DFT results

With Ziman's formula (on r2SCAN's electron-phonon coupling, with PBEsol's spin-orbit correction), we obtain for HfZrAs2 [R-3m] (spin-orbit: if heavy) a (1/ρ)(dρ/dT) of the phonon-limited resistivity at 300 K in r2SCAN with any SOC correction of 0.344 % per K.